Simulation summary

According to r²SCAN with HSE06 band edges, O vacancy in Y3IrO6 (R-3) (site 18f at 0.04 0.21 0.4, in the growth that favours it most) (remark: further charges may be stable) has a defect formation energy of the +1 charge state for EF at the valence band edge of 2.26 eV and a defect formation energy of the 0 charge state for EF at the valence band edge of 3.16 eV. According to r2SCAN meta-GGA, NpPbLi2Se4 (P2/m, No. 10) has an E_hull of 26 meV/atom, a cohesion energy of 3.87 eV/atom, a crystal density of 6.49 g/cc and an E_form (SOC) of -1.279 eV/atom. At the HSE06 + spin-orbit coupling level, holes in the valence band of stannite copper cadmium tin sulphide (I-42m, No. 121) shows a Seebeck coefficient (1e+18 cm⁻³ doping, 300 K) of 526 μV/K, a Seebeck coefficient (1e+19 cm⁻³ doping, 300 K) of 338 μV/K, a Seebeck coefficient (1e+20 cm⁻³ doping, 300 K) of 185 μV/K and a Seebeck coefficient (1e+21 cm⁻³ doping, 300 K) of 62 μV/K. According to r2SCAN meta-GGA, Co2Y3Si4 (C2/m, No. 12) has an elastic stiffness C11 of 168 GPa, an elastic stiffness C12 of 89.4 GPa, an elastic stiffness C13 of 52.7 GPa, an elastic stiffness C22 of 213 GPa, an elastic stiffness C23 of 35.1 GPa and an elastic stiffness C33 of 227 GPa.